When CrB-type YCo is calculated with PBEsol, the density of states within about 0.2 eV of the Fermi level is 0.966 states/eV per atom and the mean Fermi velocity is 1.739 10⁵ m/s.

We ran mBEEF on WC-type NbN [P-6m2] (-3% biaxial strain in the (10-10) plane) and found that its calculated band gap is 0.00 eV. In experiments on unstrained NbN (δ, cubic, Fm-3m), the band gap is 0 eV (a metal, no gap).

When (C4N4S4Cl2)(PF6) [C2/c] is calculated with r2SCAN+rVV10, the field gradient Vzz (P) is 0.76 ×10²¹ V/m², the field gradient's asymmetry (P) is 0.01, the field gradient Vzz (Cl) is 37.7 ×10²¹ V/m², the field gradient's asymmetry (Cl) is 0.18, the quadrupole coupling size (Cl) is 74.4 MHz and the highest NQR line (Cl) is 37.4 MHz.

We ran r2SCAN with spin–orbit coupling on Nb3FeN [Cmcm] and found that its orbital moments (spins along a, Fe) is 0.054 μB and its orbital moments (spins along b, Fe) is 0.054 μB.

We ran r2SCAN+U on bixbyite-type Fe$_2$O$_3$ and found that its mean phonon frequency (Fe) is 246 cm-1 and its mean phonon frequency (O) is 433 cm-1.

When K$_3$Ag(SCN)$_4$ [P2$_1$/c] is calculated with r2SCAN, the distance to the next valence band is 0.00 eV.

We ran r2SCAN+rVV10 on a monoclinic ZnSiO$_3$(110)/rhombohedral AlF$_3$(01$\bar{1}$2) junction and found that its work of separation is 1.18 J/m², its shortest distance across is 1.77 Å and its interface dipole is -1.79 eV.

We ran r2SCAN on Y2ScAlN [P4/mmm] and found that its field gradient Vzz (Y) is -13.7 ×10²¹ V/m², its field gradient's asymmetry (Y) is 0.02, its field gradient Vzz (Sc) is -9.33 ×10²¹ V/m², its field gradient's asymmetry (Sc) is 0.00, its quadrupole coupling size (Sc) is 49.6 MHz and its highest NQR line (Sc) is 10.6 MHz.